Q: What does r²SCAN give for M-Ta3LiO8 (for T = 300 K)?
A: The phonon frequency at which cumulative κ_lat reaches 50% of the total is 52 cm^-1 and the phonon frequency at which cumulative κ_lat reaches 90% of the total is 167 cm^-1.

Task: estimate the r²SCAN result for MnCaOS (Cmc21, no. 36) (for T = 300 K).
Answer: a-axis phonon thermal conductivity κph 6.6 W/m·K, LTC along the b-axis 4.1 W/m·K and κL,c 3.7 W/m·K

Q: What does r2SCAN+rVV10 with HSE06 band edges give for Ni at the B position (Ni_B) in h-boron nitride (P63/mmc, no. 194) (Δμ at the growth limit of lowest defect ΔHf)?
A: The E_f(q = +1, EF = E_VBM) is 4.12 eV, the E_f(q = 0, EF = E_VBM) is 5.16 eV, the E_f(q = -1, EF = E_VBM) is 7.87 eV, the E_f(q = -2, EF = E_VBM) is 13.09 eV and the E_f(q = -3, EF = E_VBM) is 19.24 eV.

Task: estimate the r2SCAN+rVV10 result for hexagonal YCuO2(10-10) covered by trigonal Zr5Te6(10-10) (remark: this method failed a lab check: work of separation).
Answer: ideal work of separation (W_sep) 1.25 J m-2

Q: What does r²SCAN give for Be8RhTa3 (P3m1, no. 156)?
A: The ωp is 2.31 eV, the Fermi velocity vF (rms) is 2.53 ×10⁵ m/s, the interconnect figure of merit ρλ is 25.6 ×10⁻¹⁶ Ω m², the smallest intraband plasma frequency is 2.13 eV, the largest principal plasma frequency is 2.65 eV and the best-axis ρλ is 20.6 ×10⁻¹⁶ Ω m².

Q: What does r2SCAN+rVV10 give for P21/c MoO2(010) on P4/nmm BaHfN2(001)?
A: The shortest interfacial contact distance is 2.65 angstrom and the interfacial dipole energy is 3.83 eV.

Q: What does r2SCAN shifted to the HSE06 gap give for Bi2RuO5 (P21/c)?
A: The calculated onset–gap separation (E_onset − E_gap) is 0.04 eV, the direct optical absorption onset E_onset at 10 μm⁻¹ is 1.99 eV, the α_dir(589 nm) is 7.9 per μm and the η_max of an ideal 0.5 μm thick solar cell (direct transitions only) is 28.0 %.

Q: What does r²SCAN give for Bi4Ni4ZrHf2 (I-42m, no. 121)?
A: The ω_max is 240 cm^-1, the highest zone-center longitudinal optical phonon frequency is 240 cm^-1, the phonon band center is 146 cm^-1, the Debye temperature θD from the average phonon frequency is 280 K, the widest gap in the phonon density of states is 0 cm^-1 and the zero-point vibrational energy (ZPVE) is 27.2 meV atom⁻¹.

Task: estimate the PET-OMat-S (machine-learned potential) result for NaLiZrF6 (P312).
Answer: bulk modulus 49 GPa

Task: estimate the HSE06+BSE result for C10H10Cl2CdN6O2 (P-1, no. 2) (under an applied pressure of 1 GPa).
Answer: ground-state direct-exciton binding energy 2.002 eV

Q: What does BEEF-vdW give for Co3NbTi2 (Amm2, no. 38)?
A: The total magnetic moment per atom is 0.50 μ_B/atom.

Q: What does r2SCAN+rVV10 give for non-crystalline 66.3SiO2–30.1SrO–3.6Al2O3 (mol%) (remark: a learned potential made the glass)?
A: The site-averaged Al Born charge is 2.69 e, the site-averaged O Born charge is -1.71 e, the site-averaged Si Born charge is 3.09 e and the site-averaged Sr Born charge is 2.42 e.

Task: estimate the r2SCAN+rVV10 result for AgPSe3 (P21/c, no. 14).
Answer: volume per atom 23.5 Å3/atom

Task: estimate the GGA-PBEsol result for Rb3La3S3Te2Se (Cm).
Answer: frequency of the lowest Γ-point optical mode (negative values denote imaginary frequencies) 54.85 cm^-1, one-third of the trace of the high-frequency dielectric tensor 5.531 and zero-frequency electronic refractive index (directional average) 2.352

Q: What does r²SCAN give for Nb2BC (Cmcm, no. 63)?
A: The abs. cross section per particle volume (small sphere in water, 400–700 nm) is 11 μm²/μm³ and the abs. cross section per particle volume (small sphere in water, 700–1350 nm) is 6.5 μm²/μm³.

Task: estimate the HSE result for MoCaBa2O6 (I4/m, no. 87) (remark: doubtful: it includes the strain energy of another functional's geometry).
Answer: formation enthalpy -2.72 eV per atom

Task: estimate the r2SCAN + spin-orbit coupling result for holes in minyulite (KAl2(PO4)2F·4H2O) (remark: The holes are so heavy that they may hop rather than move in bands, which the calculation assumes).
Answer: highest power factor normalised by the relaxation time at 300 K 4.8 ×10¹⁰ W/(m K² s), highest power factor normalised by the relaxation time at 600 K 5.2 ×10¹⁰ W/(m K² s) and highest power factor normalised by the relaxation time at 900 K 5.3 ×10¹⁰ W/(m K² s)

Q: What does HSE03 give for PtTaS4 (P2/m, no. 10) (under an applied pressure of 1 GPa)?
A: The calculated band gap is 0.00 eV.

Q: What does r²SCAN give for a Ni4GeP(2 1 0) slab (Pnma, no. 62) (spin-restricted)?
A: The work function Φ is 4.88 eV.

Task: estimate the HSE result for Cl at the O position (Cl_O) in non-crystalline W25O75 (avg. over sites) (remark: this method failed its lab check; a learned potential made the glass).
Answer: (0/+1) thermodynamic transition level above the valence band edge 3.28 eV and donor ionization energy (0/+1) 0.48 eV

Q: What does r²SCAN give for Cu2PdNiSc4 (R-3m, no. 166)?
A: The colour parameter L* is 67, the CIELAB red-green coordinate a* is 3, the CIE b* is 10 and the chroma (C*ab) is 10.

Task: estimate the HSE06 + spin-orbit coupling result for VBa4N4 (P-1, no. 2).
Answer: Seebeck coefficient S of the undoped material at 300 K -67 uV/K, Seebeck coefficient S of the undoped material at 600 K -15 uV/K and Seebeck coefficient S of the undoped material at 900 K 0 uV/K

Q: What does r²SCAN give for PdFeLaSb2 (P21/m, no. 11)?
A: The DOS at EF is 0.39 per eV per atom.

Q: What does r²SCAN give for D022 HfGa3 (I4/mmm)?
A: The Hf 5d electron count per atom (filled states) is 3.4, the normalized first moment of the occupied Hf 5d projected density of states about EF is -2.39 eV, the Ga 4s electron count per atom (filled states) is 1.0, the normalized first moment of the occupied Ga 4s projected density of states about EF is -6.34 eV, the Ga 4p electron count per atom (filled states) is 2.0 and the normalized first moment of the occupied Ga 4p projected density of states about EF is -3.73 eV.

Task: estimate the r2SCAN+rVV10 with HSE06 band edges result for Cl at the S position (Cl_S) in r-boron monosulfide (R-3m, no. 166) (Δμ at the growth limit of lowest defect ΔHf).
Answer: ΔHf (EF = E_VBM + Eg/2) 3.13 eV

Q: What does DFT-LDA give for MgCu2SiS4 (I-42m) (+1.5% biaxial strain in the (001) plane)?
A: The strain-induced change in total energy is 2.410 meV atom⁻¹ and the mean in-plane stress (negative in compression) is 1.493 GPa.

Task: estimate the r²SCAN result for Sc4SSe5 (C2/m, no. 12) (+1.6% strain applied along the [100] axis).
Answer: unit cell dimension a 16.90 angstrom, unit-cell parameter b 3.812 angstrom, unit-cell parameter c 7.710 angstrom, theoretical density 4.189 g/cm³, mean NN distance 2.640 angstrom and shortest Sc–X distance (X in the first shell) 2.581 angstrom

Q: What does r²SCAN give for the (100) surface of NiV2S4 (C2/m) (ending in S over S and V and, on the other side, ending in Ni over S)?
A: The surface energy γ̄ (mean of top and bottom surfaces) is 0.77 J m-2 and the azimuthally averaged mean surface stress (tensile > 0) is 0.3 N/m.

Q: What does r2SCAN shifted to the HSE06 gap give for K2NaIrF6 (I4/m)?
A: The direct optical absorption onset E_onset at 1 μm⁻¹ is 4.87 eV, the calculated onset–gap separation (E_onset − E_gap) is 0.24 eV, the direct optical absorption onset E_onset at 10 μm⁻¹ is 8.92 eV, the α_dir(589 nm) is 0.00 per μm and the η_max of an ideal 0.5 μm thick solar cell (direct transitions only) is 0.0 %.

Task: estimate the r2SCAN shifted to the HSE06 gap result for V3GaZn2O11 (P-1, no. 2).
Answer: long-wavelength index of refraction 2.10, electronic dielectric constant 4.41, index of refraction n for 589 nm light 2.17, birefringence in the long-wavelength limit 0.088, birefringence value (Δn) at λ = 589 nm 0.097 and Abbe number 22

Q: What does r²SCAN give for BaB2O4 (BBO) (Pbcn, no. 60)?
A: The E(VB) − E(VB−1) is 0.00 eV.

Task: estimate the r2SCAN+rVV10 result for cubic CdF2(111) covered by ε-GaSe(0001).
Answer: ideal work of separation (W_sep) 0.48 J m-2, shortest interfacial contact distance 3.09 angstrom and interfacial dipole energy -0.85 eV